{"formula": "PaLuRa₂O₆", "sg": "C2/m, no. 12", "xc": "r²SCAN", "crystal density [g/cm^3]": 9.36, "energy relative to the most stable decomposition products [meV/atom]": -96, "energy of cohesion [eV per atom]": 6.66}
{"formula": "Sn₄Rh₆K", "sg": "P6̄m2, no. 187", "xc": "r²SCAN", "crystal density [g/cm^3]": 9.23, "energy of cohesion [eV per atom]": 4.56, "density of states at the Fermi energy [per eV per atom]": 0.51}
{"formula": "Mn₇TlO₁₂", "sg": "Im3̄, no. 204", "xc": "r²SCAN", "crystal density [g/cm^3]": 6.41, "energy of cohesion [eV per atom]": 4.84, "density of states at the Fermi energy [per eV per atom]": 0.17}
{"formula": "beta-SnCsI₃", "xc": "r2SCAN+rVV10", "crystal density [g/cm^3]": 4.57, "energy relative to the most stable decomposition products [meV/atom]": 20, "energy of cohesion [eV per atom]": 2.77}
{"formula": "BeRu₃Ti₃Ge₂", "sg": "P6̄2m, no. 189", "xc": "r²SCAN", "crystal density [g/cm^3]": 8.11, "energy of cohesion [eV per atom]": 5.70, "density of states at the Fermi energy [per eV per atom]": 0.10}
{"formula": "VCrSr₂O₆", "sg": "P4/mmm, no. 123", "xc": "r2SCAN+U", "crystal density [g/cm^3]": 5.49, "energy relative to the most stable decomposition products [meV/atom]": 79, "density of states at the Fermi energy [per eV per atom]": 0.16}
{"formula": "Na₂KBO₃", "sg": "Pmmn, no. 59", "xc": "r²SCAN", "crystal density [g/cm^3]": 2.58, "energy relative to the most stable decomposition products [meV/atom]": -20, "energy of cohesion [eV per atom]": 4.68}
{"formula": "Mn2FeO6", "sg": "P2", "xc": "r2SCAN+U", "crystal density [g/cm^3]": 4.84, "energy relative to the most stable decomposition products [meV/atom]": 95}